In the lab, SnTe (NaCl structure (B1), Fm-3m) shows a formation enthalpy of -0.317 eV/atom (298 K). When SnTe (Pnma) is calculated with vdW-DF-cx, the formation enthalpy is -0.26 eV atom⁻¹.

When rhombohedral Ga₂Li₃Ni₄Pt (R3̄m) is calculated with DFT-r2SCAN, the formation enthalpy is -0.36 eV atom⁻¹.

We ran DFT-r2SCAN on monoclinic ZnI₂·H₂O (P2₁) and found that its formation enthalpy is -0.85 eV atom⁻¹.

When rhombohedral Bi₂KO₆V (R3) is calculated with DFT-r2SCAN, the formation enthalpy is -1.80 eV atom⁻¹.

We ran DFT (LDA) on tetragonal Ag₂Sc (I4/mmm) and found that its formation enthalpy is -0.37 eV atom⁻¹.

When FeRh2 (I4/mmm) is calculated with DFT-r2SCAN, the formation enthalpy is -0.09 eV atom⁻¹.

Measurements on B2O3 (phase not stated) find a formation enthalpy of -1273 kJ/mol (298 K). We ran DFT-PBE on B2O3 (Pna21) and found that its formation enthalpy is -2.36 eV atom⁻¹.

When hexagonal ordered Ta₀.₅Nb₀.₅N (P6̄m2) (2 + 2 superlattice) is calculated with DFT-r2SCAN, the formation enthalpy is -1.34 eV atom⁻¹.

When Rb4HgP2 (R-3m) is calculated with r2SCAN+rVV10, the formation enthalpy is -0.46 eV atom⁻¹.

When trigonal CrF₆LiV (P3̄1c) is calculated with DFT-r2SCAN, the formation enthalpy is -3.13 eV atom⁻¹.

When TbCuS2 (P21/c) is calculated with DFT-r2SCAN, the formation enthalpy is -1.62 eV atom⁻¹.

We ran DFT-r2SCAN on BiTaOF6 (P21) and found that its formation enthalpy is -3.04 eV atom⁻¹.

We ran DFT-r2SCAN on D022-GeMn₃ and found that its formation enthalpy is -0.15 eV atom⁻¹.

When Bi2Th3O7Se2 (R-3m) is calculated with r2SCAN+rVV10, the formation enthalpy is -2.98 eV atom⁻¹.

When cubic AlCuIr (F4̄3m) is calculated with DFT-PBEsol, the formation enthalpy is 0.05 eV atom⁻¹.

We ran DFT-r2SCAN on orthorhombic GaGeKS₄ (Ama2) and found that its formation enthalpy is -0.92 eV atom⁻¹.